1. MgHfZr2N4 (P2/m, no. 10): r²SCAN energy above the hull (EAH) 35 meV atom⁻¹, cohesive energy 6.61 eV per atom, D(EF) 0.22 per eV per atom, unenhanced Sommerfeld coefficient γ 4.16 mJ/(mol K²), crystallographic density Dx 7.91 g/cm^3, ΔEf with SOC -1.783 eV per atom
2. Ba4Mn3ScO12 (R-3m, no. 166): r²SCAN energy above the hull (EAH) 6 meV atom⁻¹, cohesive energy 5.57 eV per atom, D(EF) 0.21 per eV per atom, unenhanced Sommerfeld coefficient γ 10.0 mJ/(mol K²), crystallographic density Dx 5.99 g/cm^3
3. Ag2InBr8 (C2/m): r2SCAN+rVV10 energy above the hull (EAH) 112 meV atom⁻¹, cohesive energy 2.32 eV per atom, D(EF) 0.77 per eV per atom, unenhanced Sommerfeld coefficient γ 19.9 mJ/(mol K²), crystallographic density Dx 4.64 g/cm^3
4. LaNiPdAl5 (Imm2, no. 44): r²SCAN energy above the hull (EAH) 4 meV atom⁻¹, cohesive energy 4.52 eV per atom, D(EF) 0.30 per eV per atom, unenhanced Sommerfeld coefficient γ 5.76 mJ/(mol K²), crystallographic density Dx 5.11 g/cm^3